Compound  Space group  Case  Functional  Remark  Result
BaPdGe3  I4mm  -3% uniaxial strain along [110]  DFT-HSE06  -  near-Fermi-level density of states (DOS, window half-width ≈ 0.2 eV) 0.310 states/eV per atom; strain energy per atom 6.940 meV per atom; uniaxial stress (tension positive) -3.281 GPa
K2NiF4  I4/mmm  (001) surface, 19.4 Å film  DFT-r2SCAN  not the ground state  largest atomic spin magnetic moment 1.728 Bohr magnetons
rhombohedral IrF3(0001)/cubic BAs(110)  -  -  r²SCAN+rVV10  -  shortest nearest-neighbor distance across the interface 1.31 Å; interfacial dipole energy 1.64 eV
Ca8Ir2Au  Cm  -  DFT-r2SCAN  -  average Bader volume per Ca atom 18.9 Å³; average Bader volume per Ir atom 59.1 Å³; average Bader volume per Au atom 55.2 Å³
La3Cr2N6  I4/mmm  FM  r²SCAN+rVV10  -  magnetization M 0.3 Bohr magnetons per atom
NiAs contact to CdS(0001)  -  -  r²SCAN with HSE06 band edges  this method failed a lab check: a barrier's change between two contacts on one III–V crystal; this method failed a lab check: a barrier's change between two nitrides or other such compounds on Si or Ge  Φ_Bn 0.36 eV; Φ_Bp 1.81 eV
Au3As  Pm-3m  -  M11  -  calculated energy band gap 5.7 eV
Na2InNpCl8  P-1  -  r²SCAN+rVV10  -  E_above_hull 62 meV per atom; E_coh 3.68 eV/atom; mass density 3.55 g/cm^3; formation energy per atom including spin-orbit coupling -1.967 eV/atom
Ni4CuZn7  P-1  -  DFT-r2SCAN  -  distance between the nearest nickel and zinc atoms 2.47 Å; distance between the nearest copper and zinc atoms 2.53 Å
C8H8CoN4O2S2  P2_1/c  -  r²SCAN+rVV10  -  m_e* (⊥ bc) 2.4 m_0; electron effective mass m_e* along the c direction 19 m_0
CaAl2Si2-type BaMg2As2  P-3m1  -  r²SCAN+rVV10  -  lowest energy change on exchanging the positions of two dissimilar atoms 3.32 eV
NbPd5  Cmmm  -  DFT-r2SCAN  metallic, and in good metals electrons carry most of the heat  bulk-to-shear modulus ratio 2.51; longitudinal sound velocity 5.13 km s⁻¹; v_t 2.62 km s⁻¹; Debye-averaged speed of sound 2.93 km s⁻¹; Debye temperature 353 K; glass limit of κ_lat 0.94 W m-1 K-1